First-principles data

| Compound | Symmetry | Functional | Magnetic moment [μB per atom] |
|---|---|---|---|
| InTi₄Te₈ | R-3m | r²SCAN+rVV10 | 0.06 |